DFT results

* monoclinic Sc8CoAu2 (C2/m): r²SCAN theoretical E_gap 0.00 eV